Simulation summary

Fe0.48Co0.4P0.12 glass by DFT (r2SCAN) (remark: a learned potential made the glass) → harmonic heat capacity at 100 K 0.242 J g⁻¹ K⁻¹, harmonic heat capacity at 150 K 0.331 J g⁻¹ K⁻¹, harmonic heat capacity at 200 K 0.377 J g⁻¹ K⁻¹, harmonic heat capacity at 250 K 0.404 J g⁻¹ K⁻¹, harmonic heat capacity at 300 K 0.419 J g⁻¹ K⁻¹, harmonic heat capacity at 400 K 0.436 J g⁻¹ K⁻¹
amorphous As0.46Se0.33Si0.21 by r²SCAN+rVV10 (remark: a learned potential made the glass) → harmonic heat capacity at 500 K 0.363 J g⁻¹ K⁻¹, harmonic heat capacity at 600 K 0.366 J g⁻¹ K⁻¹
amorphous silicon zirconium calcium aluminum oxynitride (Si0.64Zr0.17Ca0.1Al0.09O1.172N0.456) by r²SCAN+rVV10 (remark: a learned potential made the glass) → harmonic heat capacity at 100 K 0.221 J g⁻¹ K⁻¹, harmonic heat capacity at 150 K 0.354 J g⁻¹ K⁻¹, harmonic heat capacity at 200 K 0.466 J g⁻¹ K⁻¹, harmonic heat capacity at 250 K 0.559 J g⁻¹ K⁻¹, harmonic heat capacity at 300 K 0.634 J g⁻¹ K⁻¹, harmonic heat capacity at 400 K 0.745 J g⁻¹ K⁻¹
amorphous Te0.4As0.27Ge0.19Se0.14 by r²SCAN+rVV10 (remark: a learned potential made the glass) → harmonic heat capacity at 100 K 0.192 J g⁻¹ K⁻¹, harmonic heat capacity at 150 K 0.223 J g⁻¹ K⁻¹, harmonic heat capacity at 200 K 0.237 J g⁻¹ K⁻¹, harmonic heat capacity at 250 K 0.244 J g⁻¹ K⁻¹, harmonic heat capacity at 300 K 0.249 J g⁻¹ K⁻¹, harmonic heat capacity at 400 K 0.253 J g⁻¹ K⁻¹
amorphous Se0.39Ge0.27Si0.22Sb0.12 by r²SCAN+rVV10 (remark: a learned potential made the glass) → harmonic heat capacity at 100 K 0.214 J g⁻¹ K⁻¹, harmonic heat capacity at 150 K 0.265 J g⁻¹ K⁻¹, harmonic heat capacity at 200 K 0.293 J g⁻¹ K⁻¹, harmonic heat capacity at 250 K 0.310 J g⁻¹ K⁻¹, harmonic heat capacity at 300 K 0.321 J g⁻¹ K⁻¹, harmonic heat capacity at 400 K 0.333 J g⁻¹ K⁻¹
Co0.64B0.27P0.09 glass by DFT (r2SCAN) (remark: a learned potential made the glass) → harmonic heat capacity at 100 K 0.216 J g⁻¹ K⁻¹, harmonic heat capacity at 150 K 0.324 J g⁻¹ K⁻¹, harmonic heat capacity at 200 K 0.395 J g⁻¹ K⁻¹, harmonic heat capacity at 250 K 0.442 J g⁻¹ K⁻¹, harmonic heat capacity at 300 K 0.474 J g⁻¹ K⁻¹, harmonic heat capacity at 400 K 0.512 J g⁻¹ K⁻¹
amorphous Se0.81Ga0.19 by r²SCAN+rVV10 (remark: a learned potential made the glass) → harmonic heat capacity at 500 K 0.317 J g⁻¹ K⁻¹, harmonic heat capacity at 600 K 0.319 J g⁻¹ K⁻¹
amorphous Te0.39Se0.35Ge0.26 by r²SCAN+rVV10 (remark: a learned potential made the glass) → harmonic heat capacity at 500 K 0.255 J g⁻¹ K⁻¹, harmonic heat capacity at 600 K 0.256 J g⁻¹ K⁻¹
amorphous Si9H (mass density 2.313 g cm⁻³) by r²SCAN+rVV10 (remark: a learned potential made the glass) → harmonic heat capacity at 500 K 0.869 J g⁻¹ K⁻¹, harmonic heat capacity at 600 K 0.895 J g⁻¹ K⁻¹
Ti0.39Al0.3W0.25Ta0.06 glass by DFT (r2SCAN) (remark: a learned potential made the glass; some cells are partly ordered) → harmonic heat capacity at 100 K 0.161 J g⁻¹ K⁻¹, harmonic heat capacity at 150 K 0.215 J g⁻¹ K⁻¹, harmonic heat capacity at 200 K 0.245 J g⁻¹ K⁻¹, harmonic heat capacity at 250 K 0.262 J g⁻¹ K⁻¹, harmonic heat capacity at 300 K 0.272 J g⁻¹ K⁻¹, harmonic heat capacity at 400 K 0.283 J g⁻¹ K⁻¹
amorphous Ta0.77N0.23 by DFT (r2SCAN) (remark: a learned potential made the glass; some cells are partly ordered) → harmonic heat capacity at 100 K 0.102 J g⁻¹ K⁻¹, harmonic heat capacity at 150 K 0.125 J g⁻¹ K⁻¹, harmonic heat capacity at 200 K 0.138 J g⁻¹ K⁻¹, harmonic heat capacity at 250 K 0.148 J g⁻¹ K⁻¹, harmonic heat capacity at 300 K 0.154 J g⁻¹ K⁻¹, harmonic heat capacity at 400 K 0.162 J g⁻¹ K⁻¹
amorphous Se0.55Te0.32Ge0.13 by r²SCAN+rVV10 (remark: a learned potential made the glass) → harmonic heat capacity at 100 K 0.198 J g⁻¹ K⁻¹, harmonic heat capacity at 150 K 0.229 J g⁻¹ K⁻¹, harmonic heat capacity at 200 K 0.243 J g⁻¹ K⁻¹, harmonic heat capacity at 250 K 0.251 J g⁻¹ K⁻¹, harmonic heat capacity at 300 K 0.255 J g⁻¹ K⁻¹, harmonic heat capacity at 400 K 0.260 J g⁻¹ K⁻¹
amorphous silicon aluminum boron zirconium oxynitride (Si0.53Al0.24B0.18Zr0.05O1.258N0.355) by r²SCAN+rVV10 (remark: a learned potential made the glass) → harmonic heat capacity at 500 K 0.963 J g⁻¹ K⁻¹, harmonic heat capacity at 600 K 1.03 J g⁻¹ K⁻¹
amorphous Se0.55Ge0.28Ga0.17 by r²SCAN+rVV10 (remark: a learned potential made the glass) → harmonic heat capacity at 500 K 0.324 J g⁻¹ K⁻¹, harmonic heat capacity at 600 K 0.326 J g⁻¹ K⁻¹
amorphous Ge37Te56Se7 by r²SCAN+rVV10 (remark: a learned potential made the glass) → harmonic heat capacity at 500 K 0.237 J g⁻¹ K⁻¹, harmonic heat capacity at 600 K 0.238 J g⁻¹ K⁻¹
amorphous Sb0.59Se0.35Sn0.06 by r²SCAN+rVV10 (remark: a learned potential made the glass) → harmonic heat capacity at 100 K 0.188 J g⁻¹ K⁻¹, harmonic heat capacity at 150 K 0.211 J g⁻¹ K⁻¹, harmonic heat capacity at 200 K 0.220 J g⁻¹ K⁻¹, harmonic heat capacity at 250 K 0.225 J g⁻¹ K⁻¹, harmonic heat capacity at 300 K 0.228 J g⁻¹ K⁻¹, harmonic heat capacity at 400 K 0.230 J g⁻¹ K⁻¹
amorphous InGaSnOx (In:Ga:Sn = 58:30:12) by r²SCAN+rVV10 (remark: a learned potential made the glass) → harmonic heat capacity at 100 K 0.173 J g⁻¹ K⁻¹, harmonic heat capacity at 150 K 0.252 J g⁻¹ K⁻¹, harmonic heat capacity at 200 K 0.313 J g⁻¹ K⁻¹, harmonic heat capacity at 250 K 0.358 J g⁻¹ K⁻¹, harmonic heat capacity at 300 K 0.390 J g⁻¹ K⁻¹, harmonic heat capacity at 400 K 0.431 J g⁻¹ K⁻¹
amorphous Si0.66Al0.12P0.12Y0.1O1.95 by r²SCAN+rVV10 (remark: a learned potential made the glass) → harmonic heat capacity at 500 K 0.889 J g⁻¹ K⁻¹, harmonic heat capacity at 600 K 0.945 J g⁻¹ K⁻¹
amorphous aluminum oxynitride (AlO0.6N0.6) by r²SCAN+rVV10 (remark: a learned potential made the glass) → harmonic heat capacity at 500 K 1.01 J g⁻¹ K⁻¹, harmonic heat capacity at 600 K 1.06 J g⁻¹ K⁻¹
amorphous silicon aluminum oxynitride (Si0.68Al0.32O0.439N0.934) by r²SCAN+rVV10 (remark: a learned potential made the glass) → harmonic heat capacity at 100 K 0.187 J g⁻¹ K⁻¹, harmonic heat capacity at 150 K 0.345 J g⁻¹ K⁻¹, harmonic heat capacity at 200 K 0.489 J g⁻¹ K⁻¹, harmonic heat capacity at 250 K 0.614 J g⁻¹ K⁻¹, harmonic heat capacity at 300 K 0.718 J g⁻¹ K⁻¹, harmonic heat capacity at 400 K 0.872 J g⁻¹ K⁻¹
amorphous Te0.45S0.35P0.15Ge0.05 by r²SCAN+rVV10 (remark: a learned potential made the glass; the alloy has partly unmixed) → harmonic heat capacity at 500 K 0.313 J g⁻¹ K⁻¹, harmonic heat capacity at 600 K 0.316 J g⁻¹ K⁻¹
amorphous Al0.95Ta0.05O1.55 by r²SCAN+rVV10 (remark: a learned potential made the glass) → harmonic heat capacity at 100 K 0.199 J g⁻¹ K⁻¹, harmonic heat capacity at 150 K 0.351 J g⁻¹ K⁻¹, harmonic heat capacity at 200 K 0.488 J g⁻¹ K⁻¹, harmonic heat capacity at 250 K 0.601 J g⁻¹ K⁻¹, harmonic heat capacity at 300 K 0.690 J g⁻¹ K⁻¹, harmonic heat capacity at 400 K 0.815 J g⁻¹ K⁻¹
amorphous Se0.62Te0.31Ge0.07 by r²SCAN+rVV10 (remark: a learned potential made the glass) → harmonic heat capacity at 100 K 0.202 J g⁻¹ K⁻¹, harmonic heat capacity at 150 K 0.232 J g⁻¹ K⁻¹, harmonic heat capacity at 200 K 0.245 J g⁻¹ K⁻¹, harmonic heat capacity at 250 K 0.252 J g⁻¹ K⁻¹, harmonic heat capacity at 300 K 0.256 J g⁻¹ K⁻¹, harmonic heat capacity at 400 K 0.261 J g⁻¹ K⁻¹
amorphous Ge0.46Se0.38In0.16 by r²SCAN+rVV10 (remark: a learned potential made the glass) → harmonic heat capacity at 500 K 0.300 J g⁻¹ K⁻¹, harmonic heat capacity at 600 K 0.301 J g⁻¹ K⁻¹
amorphous Ge0.48Te0.34Se0.18 by r²SCAN+rVV10 (remark: a learned potential made the glass) → harmonic heat capacity at 500 K 0.266 J g⁻¹ K⁻¹, harmonic heat capacity at 600 K 0.267 J g⁻¹ K⁻¹
amorphous Al0.41Hf0.34Si0.25O1.79 by r²SCAN+rVV10 (remark: a learned potential made the glass) → harmonic heat capacity at 500 K 0.547 J g⁻¹ K⁻¹, harmonic heat capacity at 600 K 0.574 J g⁻¹ K⁻¹
Fe0.76B0.14Co0.1 glass by DFT (r2SCAN) (remark: a learned potential made the glass; some cells are partly ordered) → harmonic heat capacity at 100 K 0.237 J g⁻¹ K⁻¹, harmonic heat capacity at 150 K 0.332 J g⁻¹ K⁻¹, harmonic heat capacity at 200 K 0.387 J g⁻¹ K⁻¹, harmonic heat capacity at 250 K 0.420 J g⁻¹ K⁻¹, harmonic heat capacity at 300 K 0.441 J g⁻¹ K⁻¹, harmonic heat capacity at 400 K 0.464 J g⁻¹ K⁻¹
amorphous silicon boron oxynitride (Si0.76B0.24O0.327N1.035) by r²SCAN+rVV10 (remark: a learned potential made the glass) → harmonic heat capacity at 100 K 0.176 J g⁻¹ K⁻¹, harmonic heat capacity at 150 K 0.331 J g⁻¹ K⁻¹, harmonic heat capacity at 200 K 0.477 J g⁻¹ K⁻¹, harmonic heat capacity at 250 K 0.607 J g⁻¹ K⁻¹, harmonic heat capacity at 300 K 0.719 J g⁻¹ K⁻¹, harmonic heat capacity at 400 K 0.892 J g⁻¹ K⁻¹
amorphous Al50Hf39Sc11 oxynitride with 47% N by r²SCAN+rVV10 (remark: a learned potential made the glass) → harmonic heat capacity at 500 K 0.467 J g⁻¹ K⁻¹, harmonic heat capacity at 600 K 0.488 J g⁻¹ K⁻¹
amorphous Te0.56As0.2Ga0.15Ge0.09 by r²SCAN+rVV10 (remark: a learned potential made the glass) → harmonic heat capacity at 500 K 0.238 J g⁻¹ K⁻¹, harmonic heat capacity at 600 K 0.239 J g⁻¹ K⁻¹
Fe0.76Hf0.16Cr0.08 glass by DFT (r2SCAN) (remark: a learned potential made the glass) → harmonic heat capacity at 500 K 0.324 J g⁻¹ K⁻¹, harmonic heat capacity at 600 K 0.326 J g⁻¹ K⁻¹
amorphous Si79Mg21 oxynitride with 16% N by r²SCAN+rVV10 (remark: a learned potential made the glass) → harmonic heat capacity at 500 K 0.988 J g⁻¹ K⁻¹, harmonic heat capacity at 600 K 1.05 J g⁻¹ K⁻¹